First-principles data

| formula | symmetry | method | result |
|---|---|---|---|
| Ru4C2SSe | P-6m2 | PBEsol | volume of the conventional unit cell 100.9 Å³; number of formula units Z 1 |
| Sr3As4 | Fdd2 | r²SCAN+rVV10 | volume of the conventional unit cell 1584 Å³; number of atoms in the cell 56 |
| CaRhPdIn | F-43m | r2SCAN | volume of the conventional unit cell 291.7 Å³; number of atoms in the cell 16 |
| KCu2NbS4 | Ama2 | r2SCAN | volume of the conventional unit cell 755.0 Å³; number of atoms in the cell 32; volume per atom 23.59 Å³ |